Formula	Space group	System	Method	Cleavage energy [J/m²]
Ca2SCl2	R-3m	sheet, 2 layers	rev-vdW-DF2	0.17